DFT results

Within r²SCAN+rVV10, B2 TiIr (at a pressure of 12 GPa) is found to have a reflectance (589 nm) of 41.30 %, a RI at 589 nm of 3.448, an optical constant k at λ = 589 nm of 1.927, a RI at 193 nm of 1.109 and an optical constant k at λ = 193 nm of 2.954.

Within OFR2, Sc₂FeIn (space group P4/mmm, tetragonal) is found to have a reflectance (589 nm) of 49.42 %, a RI at 589 nm of 3.632, an optical constant k at λ = 589 nm of 2.696, a RI at 193 nm of 0.945 and an optical constant k at λ = 193 nm of 2.038.

Sc₂MnAgC (space group P4/mmm, tetragonal) was studied in DFT-r2SCAN, where its reflectance (589 nm) equals 38.65 %, its RI at 589 nm equals 2.586, its optical constant k at λ = 589 nm equals 2.000, its RI at 193 nm equals 1.546 and its optical constant k at λ = 193 nm equals 1.877.

epsilon-FeSi (space group P2₁3, cubic) was studied in DFT (LDA) (remark: doubtful: the pseudopotential, basis or grid may have caused an error), where its reflectance (589 nm) equals 40.24 %, its RI at 589 nm equals 3.760, its optical constant k at λ = 589 nm equals 1.584, its RI at 193 nm equals 3.504 and its optical constant k at λ = 193 nm equals 1.764.

Within DFT-PBEsol, In3GaAs3Sb (space group P4/mmm) is found to have a reflectance (589 nm) of 71.89 %, a RI at 589 nm of 3.743, an optical constant k at λ = 589 nm of 5.547, a RI at 193 nm of 0.872 and an optical constant k at λ = 193 nm of 2.214.

Within SOGGA11, Mn₄CoAl₅ (space group P4/mmm, tetragonal) is found to have a reflectance (589 nm) of 50.64 %, a RI at 589 nm of 2.470, an optical constant k at λ = 589 nm of 2.824, a RI at 193 nm of 1.885 and an optical constant k at λ = 193 nm of 2.703.

Sc2Au (space group I4/mmm) was studied in DFT-r2SCAN, where its reflectance (589 nm) equals 52.16 %, its RI at 589 nm equals 1.746, its RI at 193 nm equals 1.735 and its optical constant k at λ = 193 nm equals 2.331.

Zr₂Ti₂Mn₃Rh (space group P4mm, tetragonal) (2/2 superlattice) was studied in LAK (remark: doubtful), where its reflectance (589 nm) equals 50.72 %, its RI at 589 nm equals 2.646, its optical constant k at λ = 589 nm equals 2.861, its RI at 193 nm equals 1.183 and its optical constant k at λ = 193 nm equals 2.265.

Within SCAN0, Ba₃In₂O₆ (space group I4/mmm, tetragonal) (remark: doubtful) is found to have a reflectance (589 nm) of 10.30 %.

Within DFT-PBEsol, Ga₃Al₅N₇Sb (space group P3m1, trigonal) is found to have a reflectance (589 nm) of 13.98 %, a RI at 589 nm of 1.419, an optical constant k at λ = 589 nm of 0.864, a RI at 193 nm of 2.286 and an optical constant k at λ = 193 nm of 1.253.

Ag6InSn (space group P-6m2) was studied in mTASK, where its reflectance (589 nm) equals 77.61 %, its RI at 589 nm equals 1.533, its optical constant k at λ = 589 nm equals 4.580, its RI at 193 nm equals 0.922 and its optical constant k at λ = 193 nm equals 1.526.

Within DFT-r2SCAN, D022 NbPd3 (space group I4/mmm) (+2.4% biaxial strain in the (001) plane) is found to have a reflectance (589 nm) of 54.51 %, a RI at 589 nm of 4.924, an optical constant k at λ = 589 nm of 2.865, a RI at 193 nm of 0.921 and an optical constant k at λ = 193 nm of 2.231.

Within DFT-r2SCAN, TaMnNi₅Rh (space group Pmmm, orthorhombic) (ε_[010] = -0.8%, uniaxial) is found to have a reflectance (589 nm) of 63.30 %, a RI at 589 nm of 4.659, an optical constant k at λ = 589 nm of 4.331, a RI at 193 nm of 1.151 and an optical constant k at λ = 193 nm of 2.217.

MoSn2S2Se4 (space group P3m1) was studied in OFR2, where its reflectance (589 nm) equals 30.85 %, its RI at 589 nm equals 3.349, its optical constant k at λ = 589 nm equals 0.677, its RI at 193 nm equals 1.817 and its optical constant k at λ = 193 nm equals 2.467.

Within DFT-PBEsol, AgZn5 (space group Cmmm) is found to have a reflectance (589 nm) of 84.23 %, a RI at 589 nm of 1.322, an optical constant k at λ = 589 nm of 5.306, a RI at 193 nm of 0.485 and an optical constant k at λ = 193 nm of 1.803.